Compound  Space group  Functional  Calculated E_gap [eV]
AuCs3F6  P4/mnc  DFT-HSE06  3.32